When the Heusler AlNbCo2(110) surface in Fm-3m (AlNbCo2 termination above AlNbCo2) is calculated with r²SCAN, the Δz of surface Co (positive away from the slab center) is -0.14 angstrom, the Δz of surface Nb (positive away from the slab center) is 0.01 angstrom and the Δz of surface Al (positive away from the slab center) is 0.03 angstrom.
When β-germanium(IV) selenide in P21/c is calculated with r2SCAN+rVV10, the K0 is 14 GPa.
When Ag5LaTe4 in C2/m is calculated with r²SCAN, the theoretical smallest valence-to-conduction band gap at the same k-point is 0.343 eV.
When diamond(111) with a TaNi3 overlayer is calculated with r2SCAN with HSE06 band edges (remark: this method failed its lab check), the Schottky barrier to the conduction band is 4.50 eV and the Schottky barrier to the valence band is 0.80 eV.
We ran r2SCAN+rVV10 on VPdSe4 in Cm and found that its elastic stiffness constant C46 is -5.8 GPa.
When RhRu4Sc5 in P4/mmm is calculated with r²SCAN, the elastic stiffness constant C11 is 270 GPa, the elastic stiffness constant C12 is 93.6 GPa, the elastic stiffness constant C13 is 92.3 GPa, the elastic stiffness constant C33 is 269 GPa, the elastic stiffness constant C44 is 46.3 GPa and the elastic stiffness constant C66 is 46.1 GPa.
We ran r2SCAN+rVV10 on Nb3TeI3Cl4 in P3m1 and found that its electron density-of-states effective mass is 7.0 m₀, its effective density of states in the conduction band at room temperature is 4.6e+20 per cm³, its gap to the next-higher conduction band is 0.63 eV, its hole effective mass is 11 m₀, its density of states effective mass of holes is 20 m₀ and its effective density of states for holes at room temperature is 2.2e+21 per cm³.
We ran r²SCAN on CdNaAgSiS4 in I-4 and found that its ε(0) is 7.8.
We ran r²SCAN on Zr5Si2Te in I4/mcm and found that its unscreened Drude plasma energy is 2.61 eV, its lowest-energy plasmon is 17.63 eV, its total solar absorptance of an opaque surface is 48 %, its fraction of daylight transmitted by a 10-nm-thick film is 27 %, its spectral width of the indefinite-permittivity range is 0.00 eV and its average interband ε₂ between 800 and 2500 nm is 32.
We ran r2SCAN+U on CaNiO5As in P212121 and found that its net magnetic moment μ is 0.12 μB/atom.
When wolframite indium orthotantalate is calculated with PBE+D3, the effective isotropic shear modulus μ is 69.4 GPa, the aggregate Young's modulus is 184 GPa, the polycrystalline Poisson's ratio ν is 0.323, the C11 is 248 GPa, the C12 is 144 GPa and the C13 is 142 GPa.
We ran HSE06+SOC on electron carriers in TiLi2Cs2O4 in P-1 and found that its Seebeck coefficient (1e+18 cm⁻³ doping, 900 K) is -570 uV/K, its Seebeck coefficient (1e+19 cm⁻³ doping, 900 K) is -373 uV/K, its Seebeck coefficient (1e+20 cm⁻³ doping, 900 K) is -186 uV/K and its Seebeck coefficient (1e+21 cm⁻³ doping, 900 K) is -56 uV/K.
When Fe5Ti4Sc in P4/mmm is calculated with r²SCAN, the 3d-projected electron count per Sc site in the occupied bands is 2.0, the centroid of the occupied Sc 3d PDOS (EF = 0) is -1.66 eV, the 3d-projected electron count per Ti site in the occupied bands is 2.9, the centroid of the occupied Ti 3d PDOS (EF = 0) is -2.05 eV, the 3d-projected electron count per Fe site in the occupied bands is 7.0 and the centroid of the occupied Fe 3d PDOS (EF = 0) is -1.56 eV.
We ran r2SCAN+U on Bi2NiTiO6 in R3 and found that its largest on-site spin moment (sphere-integrated) is 1.70 Bohr magnetons.
We ran r2SCAN+rVV10 on C10H9BrCuNS in P-1 and found that its Br-site Vzz is -13.0 ×10²¹ V/m², its EFG asymmetry parameter η at the Br site is 0.73, its Br quadrupolar coupling constant CQ (absolute value) is 97.2 MHz and its highest Br NQR frequency is 52.7 MHz.
When SnPbMg2Se2Te2 in P3m1 (1 + 1 superlattice) is calculated with GLLB-SC, the directional harmonic mean hole mass ⟨1/mh*⟩⁻¹ is 0.591 m₀.
When I4/m Ga2Te5(121) on Fdd2 Sr3P4(110) is calculated with r2SCAN+rVV10, the work of separation is 0.80 J m-2, the shortest film–substrate distance is 2.37 angstrom and the dipole potential step across the interface is 1.67 eV.
When bcc vanadium metal is calculated with r²SCAN, the cell length a is 2.982 angstrom. Measurements on it find a = 3.03 Å (bcc).
We ran r2SCAN+rVV10 on Bi3SnZnLa2 in P-4m2 and found that its interband contribution to ε2 at 3 eV is 17 and its interband contribution to ε2 at 5 eV is 7.5.
We ran r²SCAN on GaIn2MgBa in I-4m2 and found that its plasma energy ħω_p is 3.88 eV, its RMS Fermi velocity is 6.69 ×10⁵ m/s, its resistivity–mean free path product (ρλ) is 24.2 ×10⁻¹⁶ Ω m², its min. plasma freq. is 2.70 eV, its ħω_p (max) is 4.35 eV and its ρλ product along the best axis is 20.3 ×10⁻¹⁶ Ω m².
When Cs2SrGe2Se4 in C2/m is calculated with GGA-PBEsol, the directional harmonic mean hole mass ⟨1/mh*⟩⁻¹ is 0.498 m₀.
We ran GGA-PBEsol on Cu3FeHf4 in Pmmm and found that its cell length a is 3.114 angstrom, its lattice constant b is 4.531 angstrom, its lattice parameter c is 9.017 angstrom, its ρ is 12.54 g/cm^3, its mean nearest-neighbour distance is 2.699 angstrom and its shortest Cu–X distance (X in the first shell) is 2.715 angstrom.
We ran r²SCAN on La4Ge2N in Cmce and found that its density of states at the Fermi energy is 0.58 per eV per atom.
We ran r²SCAN on a Ti atom occupying a Ge site (TiGe) in glassy GeO2 (mean over sites, Fermi level at the valence band's top, against ω-Ti and Ge) (remark: the same calculation in HSE06 failed its lab check; a learned potential made the glass; only 3 of 6 sites gave a value) and found that its defect formation energy (q = -2) is 3.75 eV.